First-principles data

At the r2SCAN meta-GGA level, Y₃Zn₃Si (No. 44) shows an Y 4d partial density of states at the Fermi level per eV per Y atom of 1.17, a Zn 3d partial density of states at the Fermi level per eV per Zn atom of 0.016 and a Si 3p partial density of states at the Fermi level per eV per Si atom of 0.17.
According to r2SCAN meta-GGA, SrRhPdSn2 (P4/nmm) has a minimum Rh–Sn interatomic distance of 2.60 angstrom, a minimum Pd–Sn interatomic distance of 2.68 angstrom and a minimum Sr–Pd interatomic distance of 3.44 angstrom.
According to r2SCAN meta-GGA, NbFeNi₁₄ (No. 123) has a Nb-site Vzz of -2.09 ×10²¹ V/m², a niobium electric field gradient (EFG) asymmetry parameter of 0.00, an abs(CQ) for Nb of 16.1 MHz, a highest NQR transition frequency for Nb of 2.69 MHz, a Fe-site Vzz of -0.72 ×10²¹ V/m² and an iron electric field gradient (EFG) asymmetry parameter of 0.00.
At the r2SCAN meta-GGA level, La₂Cu₂Ge₃ (No. 63) shows a lanthanum 5d occupation number per atom of 2.3, a mean energy of the filled lanthanum 5d states measured from the Fermi level of -2.70 eV, a lanthanum 4f occupation number per atom of 0.2, a mean energy of the filled lanthanum 4f states measured from the Fermi level of -2.00 eV, a copper 3d occupation number per atom of 9.7 and a mean energy of the filled copper 3d states measured from the Fermi level of -3.21 eV.
At the r2SCAN meta-GGA level, Cu₂InBSe₄ (No. 82) shows an abs(CQ) for B of 0.0083 MHz, a highest NQR transition frequency for B of 0.0042 MHz, a Se-site Vzz of 19.9 ×10²¹ V/m² and a selenium electric field gradient (EFG) asymmetry parameter of 0.88.
According to r2SCAN+U, Y₂MnCrO₆ (No. 14) has a Cr-site Vzz of -1.99 ×10²¹ V/m², a chromium electric field gradient (EFG) asymmetry parameter of 0.86, an abs(CQ) for Cr of 7.20 MHz and a highest NQR transition frequency for Cr of 4.02 MHz.
At the MACE-MPA-0 (machine-learned potential) level, W₂Pt₄CuNi (No. 129) shows a ΔEf of -0.2 eV/atom.
According to r2SCAN meta-GGA, BaB₄O₆F₂ (No. 9) has a stiffness coefficient c46 of -0.3 GPa.
At the r2SCAN meta-GGA level, RhRuF₆ (No. 149) shows a Curie–Weiss temperature of -0.19 K.
At the r2SCAN+rVV10 level, a-Zr₀.₅₄La₀.₄₆O₁.₄₉₃N₀.₁₈₅ (remark: a learned potential made the glass) shows a mass density ρm of 5.87 g/cm^3.
According to r2SCAN with HSE06 band edges, the indium vacancy in InGeO₃ (No. 162) (remark: further charges may be stable) has an unpaired electron count at charge 0 of 1, an unpaired electron count at charge -1 of 0.00 and an unpaired electron count at charge -3 of 0.00.
According to HSE12, ZrSn2PtSe8 (P2/m) (at 2 GPa) has a calculated min. direct gap of 1.132 eV.